According to DFT-PBEsol, monoclinic CsSrSb2As2 in Pm has a bulk modulus B of 27 GPa.

According to DFT-r2SCAN, trigonal Ti6CO2 in P-31m has a bulk modulus B of 196 GPa.

According to DFT-r2SCAN, tetragonal CaAuAl6 in P4/mmm has a bulk modulus B of 80 GPa.

According to DFT-r2SCAN, Sc4Te3Se in Cmmm has a bulk modulus B of 71 GPa.

According to r2SCAN+rVV10, monoclinic Pd3AgBi in P2_1/m has a bulk modulus B of 140 GPa.

According to DFT-r2SCAN, monoclinic Hf2PdSi2 in C2/m has a bulk modulus B of 171 GPa.

At the DFT-PBEsol level, orthorhombic Ag2CdSnS2Se2 in Fmm2 shows a bulk modulus B of 57 GPa.

According to DFT-r2SCAN, rhombohedral ScTi4N5 in R-3m has a bulk modulus B of 279 GPa.

According to DFT-r2SCAN, monoclinic TaMo5 in C2/m has a bulk modulus B of 262 GPa.

According to DFT-r2SCAN, TiNi4Al3 in P4/mmm has a bulk modulus B of 177 GPa.

According to r2SCAN+rVV10, Ag3InGa2Se6 in I-4 has a bulk modulus B of 57 GPa.

At the SevenNet-l3i5 (machine-learned potential) level, hexagonal BaIn2 in P6/mmm shows a bulk modulus B of 19 GPa.